Q: What does r²SCAN+SOC give for Fe$_8$Ni$_2$Ge (space group #12)?
A: The orbital moment μ$_L$ of Ni for b-axis magnetisation is 0.059 Bohr magnetons.

Task: estimate the r²SCAN+SOC result for hexagonal K$_2$MnF$_6$.
Answer: orbital magnetic moment of manganese with spins along c -0.017 Bohr magnetons

Task: estimate the r²SCAN+SOC result for La2CoGe (space group P21/m).
Answer: orbital moment μ$_L$ of Co for b-axis magnetisation 0.074 Bohr magnetons

Task: estimate the r²SCAN+SOC result for ZrMnRh$_4$Zn$_2$ (space group #123).
Answer: orbital moment μ$_L$ of Rh for b-axis magnetisation -0.013 Bohr magnetons and m$_{orb}$(Rh) for M ∥ a 0.002 Bohr magnetons

Q: What does r²SCAN+SOC give for Y$_2$CoIr (space group #225)?
A: The orbital magnetic moment of cobalt with spins along c is 0.038 Bohr magnetons, the orbital magnetic moment of iridium with spins along c is 0.048 Bohr magnetons and the m$_{orb}$(Co) for M ∥ a is 0.047 Bohr magnetons.

Q: What does r²SCAN+SOC give for Cr3AlC (space group Pm-3m)?
A: The m$_{orb}$(Cr) for M ∥ a is -0.004 Bohr magnetons.

Q: What does r²SCAN+SOC give for SrCoZn$_3$ (space group #221)?
A: The m$_{orb}$(Co) for M ∥ a is 0.048 Bohr magnetons.

Task: estimate the r²SCAN+SOC result for Fe$_2$Pd$_6$Ag (space group #12).
Answer: orbital moment μ$_L$ of Ag for b-axis magnetisation 0.002 Bohr magnetons